{"formula": "Cu5 Ge1 Pd6", "sg": "Cmmm", "xc": "r²SCAN", "avg. Bader vol. (Pd) [Å³]": 15.6, "avg. Bader vol. (Cu) [Å³]": 11.0, "avg. Bader vol. (Ge) [Å³]": 12.2}
{"formula": "Ga1 Tm1 Zn1", "sg": "P6_3/mmc", "xc": "r²SCAN", "avg. Bader vol. (Tm) [Å³]": 16.4, "avg. Bader vol. (Zn) [Å³]": 18.5, "avg. Bader vol. (Ga) [Å³]": 22.6}
{"formula": "H1 Ho1 S1", "sg": "P-6m2", "xc": "r²SCAN", "avg. Bader vol. (Ho) [Å³]": 14.1, "avg. Bader vol. (H) [Å³]": 6.8, "avg. Bader vol. (S) [Å³]": 23.5}
{"formula": "Al2 Mg1 Sr1", "sg": "Cmcm", "xc": "r²SCAN", "avg. Bader vol. (Sr) [Å³]": 20.6, "avg. Bader vol. (Mg) [Å³]": 9.8, "avg. Bader vol. (Al) [Å³]": 34.8}
{"formula": "C2H6MnO6S", "sg": "Fddd", "xc": "r2SCAN+U+rVV10", "avg. Bader vol. (Mn) [Å³]": 10.2, "avg. Bader vol. (H) [Å³]": 4.4, "avg. Bader vol. (C) [Å³]": 7.2, "avg. Bader vol. (O) [Å³]": 14.9, "avg. Bader vol. (S) [Å³]": 3.4}
{"formula": "SrLaAgS3", "sg": "C2/m", "xc": "r2SCAN+rVV10", "avg. Bader vol. (Ag) [Å³]": 21.3, "avg. Bader vol. (Sr) [Å³]": 19.2, "avg. Bader vol. (La) [Å³]": 20.5, "avg. Bader vol. (S) [Å³]": 29.2}
{"formula": "Bi8 Pt3 Sr4", "sg": "P-4m2", "xc": "r2SCAN+rVV10", "avg. Bader vol. (Sr) [Å³]": 19.6, "avg. Bader vol. (Pt) [Å³]": 25.5, "avg. Bader vol. (Bi) [Å³]": 36.5}
{"formula": "F3 O2 Ru2", "sg": "C2/c", "xc": "r²SCAN", "avg. Bader vol. (Ru) [Å³]": 10.8, "avg. Bader vol. (O) [Å³]": 10.3, "avg. Bader vol. (F) [Å³]": 11.9}
{"formula": "O1 Po1 Ra2", "sg": "P4/nmm", "xc": "r2SCAN+rVV10", "avg. Bader vol. (Ra) [Å³]": 32.4, "avg. Bader vol. (Po) [Å³]": 60.6, "avg. Bader vol. (O) [Å³]": 17.2}
{"formula": "Ir2 Pd1 S4", "sg": "Pnma", "xc": "r²SCAN", "avg. Bader vol. (Pd) [Å³]": 18.5, "avg. Bader vol. (Ir) [Å³]": 16.1, "avg. Bader vol. (S) [Å³]": 17.6}
{"formula": "Li3 P7", "sg": "P2_12_12_1", "xc": "r²SCAN", "avg. Bader vol. (Li) [Å³]": 4.0, "avg. Bader vol. (P) [Å³]": 26.5}
{"formula": "RbTiNbO5", "sg": "Pnma", "xc": "r²SCAN", "avg. Bader vol. (Rb) [Å³]": 25.5, "avg. Bader vol. (Ti) [Å³]": 7.1, "avg. Bader vol. (Nb) [Å³]": 9.4, "avg. Bader vol. (O) [Å³]": 15.0}
{"formula": "In3 Mg2 Sr2", "sg": "Cmcm", "xc": "r²SCAN", "avg. Bader vol. (Sr) [Å³]": 22.4, "avg. Bader vol. (Mg) [Å³]": 10.9, "avg. Bader vol. (In) [Å³]": 48.0}
{"formula": "C14H18Cl2N2PdS2", "sg": "P2_1/c", "xc": "r2SCAN+rVV10", "avg. Bader vol. (N) [Å³]": 11.5, "avg. Bader vol. (H) [Å³]": 5.9, "avg. Bader vol. (Pd) [Å³]": 18.3, "avg. Bader vol. (C) [Å³]": 10.5, "avg. Bader vol. (S) [Å³]": 26.9, "avg. Bader vol. (Cl) [Å³]": 30.1}
{"formula": "Ga4 Sr3 Zn7", "sg": "C2/m", "xc": "r²SCAN", "avg. Bader vol. (Sr) [Å³]": 18.5, "avg. Bader vol. (Zn) [Å³]": 19.4, "avg. Bader vol. (Ga) [Å³]": 22.5}
{"formula": "Br7 Cs1 K2 Sn2", "sg": "Imm2", "xc": "r2SCAN+rVV10", "avg. Bader vol. (Cs) [Å³]": 43.6, "avg. Bader vol. (K) [Å³]": 20.5, "avg. Bader vol. (Sn) [Å³]": 26.0, "avg. Bader vol. (Br) [Å³]": 42.9}
{"formula": "B1 Ni8 P2", "sg": "C2/m", "xc": "r²SCAN", "avg. Bader vol. (Ni) [Å³]": 9.9, "avg. Bader vol. (B) [Å³]": 7.8, "avg. Bader vol. (P) [Å³]": 11.9}
{"formula": "Ca1 Sn9 Y2", "sg": "P4/mmm", "xc": "r²SCAN", "avg. Bader vol. (Ca) [Å³]": 14.3, "avg. Bader vol. (Y) [Å³]": 17.2, "avg. Bader vol. (Sn) [Å³]": 29.4}
{"formula": "Ag1 Mn1 S2", "sg": "C2/m", "xc": "r²SCAN", "avg. Bader vol. (Ag) [Å³]": 23.6, "avg. Bader vol. (Mn) [Å³]": 9.9, "avg. Bader vol. (S) [Å³]": 22.6}
{"formula": "Na3 Po1 S2", "sg": "Ibam", "xc": "r2SCAN+rVV10", "avg. Bader vol. (Na) [Å³]": 9.8, "avg. Bader vol. (Po) [Å³]": 40.9, "avg. Bader vol. (S) [Å³]": 39.2}
{"formula": "InZr3Te6", "sg": "P21/m", "xc": "r2SCAN+rVV10", "avg. Bader vol. (In) [Å³]": 27.7, "avg. Bader vol. (Zr) [Å³]": 15.4, "avg. Bader vol. (Te) [Å³]": 38.2}
{"formula": "CuAuIn2Se4", "sg": "I-42m", "xc": "r2SCAN+rVV10", "avg. Bader vol. (Cu) [Å³]": 15.2, "avg. Bader vol. (Au) [Å³]": 27.2, "avg. Bader vol. (In) [Å³]": 21.3, "avg. Bader vol. (Se) [Å³]": 29.9}
{"formula": "In4AsP3", "sg": "P-43m", "xc": "r2SCAN+rVV10", "avg. Bader vol. (In) [Å³]": 21.9, "avg. Bader vol. (As) [Å³]": 31.8, "avg. Bader vol. (P) [Å³]": 29.9}
{"formula": "Ag9 Au2 Sn1", "sg": "P4/mmm", "xc": "r²SCAN", "avg. Bader vol. (Ag) [Å³]": 17.1, "avg. Bader vol. (Au) [Å³]": 20.1, "avg. Bader vol. (Sn) [Å³]": 20.1}
{"formula": "Ta10Ge6C", "sg": "P-31m", "xc": "r²SCAN", "avg. Bader vol. (Ta) [Å³]": 14.8, "avg. Bader vol. (Ge) [Å³]": 17.8, "avg. Bader vol. (C) [Å³]": 11.5}
{"formula": "La1 Pd2 Si1", "sg": "Cmcm", "xc": "r²SCAN", "avg. Bader vol. (La) [Å³]": 21.6, "avg. Bader vol. (Pd) [Å³]": 20.9, "avg. Bader vol. (Si) [Å³]": 14.6}
{"formula": "Fe3 Ni8", "sg": "C2/m", "xc": "r²SCAN", "avg. Bader vol. (Fe) [Å³]": 10.2, "avg. Bader vol. (Ni) [Å³]": 11.1}
{"formula": "SnP3O9", "sg": "P312", "xc": "r²SCAN", "avg. Bader vol. (Sn) [Å³]": 15.2, "avg. Bader vol. (P) [Å³]": 2.9, "avg. Bader vol. (O) [Å³]": 17.2}
{"formula": "Ag4 Au5 Cu2", "sg": "Pbam", "xc": "r²SCAN", "avg. Bader vol. (Cu) [Å³]": 11.3, "avg. Bader vol. (Ag) [Å³]": 15.9, "avg. Bader vol. (Au) [Å³]": 19.0}
{"formula": "CaMn2AsN", "sg": "Cmcm", "xc": "r²SCAN", "avg. Bader vol. (Ca) [Å³]": 12.9, "avg. Bader vol. (Mn) [Å³]": 12.8, "avg. Bader vol. (As) [Å³]": 25.0, "avg. Bader vol. (N) [Å³]": 16.2}
{"formula": "Ba4 Si1 Zn3", "sg": "Pmm2", "xc": "r²SCAN", "avg. Bader vol. (Ba) [Å³]": 34.3, "avg. Bader vol. (Zn) [Å³]": 32.1, "avg. Bader vol. (Si) [Å³]": 37.1}
{"formula": "Cu1 Mg3 Pt4", "sg": "P4/mmm", "xc": "r²SCAN", "avg. Bader vol. (Mg) [Å³]": 5.0, "avg. Bader vol. (Pt) [Å³]": 23.1, "avg. Bader vol. (Cu) [Å³]": 11.5}